DFT results

r²SCAN gives La<sub>2</sub>Am (R-3m) an Am-site μ<sub>spin</sub> magnitude (incl. SOC) of 6.86 μB and a total spin magnetization with SOC of 7.28 μB per formula unit.
r²SCAN predicts that PbTc2O3F6 (P-3m1) has a Tc-site μ<sub>spin</sub> magnitude (incl. SOC) of 0.16 μB and a total spin magnetization with SOC of 0.63 μB per formula unit.
r²SCAN gives NbV2Pt8 (C2/m) a V-site μ<sub>spin</sub> magnitude (incl. SOC) of 1.18 μB.
r2SCAN+rVV10 gives RaMnSbF (P4/nmm) a Mn-site μ<sub>spin</sub> magnitude (incl. SOC) of 4.20 μB.
r²SCAN gives EuAuAs (P6<sub>3</sub>/mmc) a Eu-site μ<sub>spin</sub> magnitude (incl. SOC) of 6.82 μB and a total spin magnetization with SOC of 6.94 μB per formula unit.
r2SCAN+U+rVV10 gives V<sub>2</sub>AtBr<sub>5</sub> (C2) a V-site μ<sub>spin</sub> magnitude (incl. SOC) of 1.84 μB.
r2SCAN+U predicts that CmV(PO<sub>4</sub>)<sub>2</sub> (C2) has a Cm-site μ<sub>spin</sub> magnitude (incl. SO coupling) of 6.32 μB and a V-site μ<sub>spin</sub> magnitude (incl. SOC) of 1.51 μB.
r²SCAN gives MnFeIrGa (F-43m) a Mn-site μ<sub>spin</sub> magnitude (incl. SOC) of 3.44 μB and a Fe-site μ<sub>spin</sub> magnitude (incl. SOC) of 2.29 μB.
r2SCAN+U predicts that Zn<sub>2</sub>CrTa<sub>2</sub>O<sub>8</sub> (P-1) has a Cr-site μ<sub>spin</sub> magnitude (incl. SOC) of 3.07 μB.
r²SCAN gives ScHfCoCu (F-43m) a Sc-site μ<sub>spin</sub> magnitude (incl. SOC) of 0.19 μB, a Hf-site μ<sub>spin</sub> magnitude (incl. SOC) of 0.19 μB, a Co-site μ<sub>spin</sub> magnitude (incl. SOC) of 1.34 μB and a total spin magnetization with SOC of 0.49 μB per formula unit.
r²SCAN gives GdRuIrGe<sub>2</sub> (I-4m2) a Gd-site μ<sub>spin</sub> magnitude (incl. SOC) of 7.07 μB.
r²SCAN gives TlPdPu<sub>2</sub>S<sub>4</sub> (Cmcm) a Pd-site μ<sub>spin</sub> magnitude (incl. SOC) of 0.29 μB, a Pu-site μ<sub>spin</sub> magnitude (incl. SOC) of 4.37 μB, a S-site μ<sub>spin</sub> magnitude (incl. SOC) of 0.10 μB and a total spin magnetization with SOC of 8.72 μB per formula unit.
r2SCAN+rVV10 predicts that V<sub>2</sub>WS<sub>6</sub> (C2/m) has a V-site μ<sub>spin</sub> magnitude (incl. SOC) of 0.86 μB.
r²SCAN predicts that LiPuAs<sub>2</sub> (Pm) has a Pu-site μ<sub>spin</sub> magnitude (incl. SOC) of 4.58 μB.
r²SCAN predicts that Mg2Am3Sb3O14 (R-3m) has an Am-site μ<sub>spin</sub> magnitude (incl. SOC) of 5.25 μB and a total spin magnetization with SOC of 17.51 μB per formula unit.
r²SCAN gives BaAgHgF6 (P1) an Ag-site μ<sub>spin</sub> magnitude (incl. SOC) of 0.56 μB and a total spin magnetization with SOC of 0.99 μB per formula unit.
r2SCAN+U predicts that YNi<sub>2</sub>SbO<sub>6</sub> (R3) has a Ni-site μ<sub>spin</sub> magnitude (incl. SOC) of 1.68 μB.
r2SCAN+U gives Na<sub>2</sub>BaWF<sub>8</sub> (P-1) a W-site μ<sub>spin</sub> magnitude (incl. SOC) of 0.89 μB.
r²SCAN gives BaCaBiAmO<sub>6</sub> (P-1) an Am-site μ<sub>spin</sub> magnitude (incl. SOC) of 3.88 μB.
r²SCAN predicts that Sc2MgBi (P4/mmm) has a Sc-site μ<sub>spin</sub> magnitude (incl. SOC) of 0.46 μB.
r2SCAN+rVV10 gives NaGaPaCl6 (P-31c) a Pa-site μ<sub>spin</sub> magnitude (incl. SOC) of 0.86 μB and a total spin magnetization with SOC of 0.93 μB per formula unit.
r²SCAN predicts that Np<sub>2</sub>PuScP<sub>4</sub> (P2/m) has a Np-site μ<sub>spin</sub> magnitude (incl. SOC) of 3.26 μB, a Pu-site μ<sub>spin</sub> magnitude (incl. SOC) of 4.35 μB and a total spin magnetization with SOC of 4.82 μB per formula unit.
r2SCAN+rVV10 predicts that KAgPuTe<sub>3</sub> (Cmcm) has a Pu-site μ<sub>spin</sub> magnitude (incl. SOC) of 4.37 μB.
r²SCAN gives Li<sub>4</sub>YNp<sub>3</sub>S<sub>8</sub> (R-3m) a Np-site μ<sub>spin</sub> magnitude (incl. SOC) of 3.48 μB and a total spin magnetization with SOC of 11.62 μB per formula unit.